First-principles data

Calculations on orthorhombic gallium aluminum phosphide Ga2AlP3 (space group No. 44) with DFT-PBEsol yield a cell volume (12 atoms) of 242.8 Å³.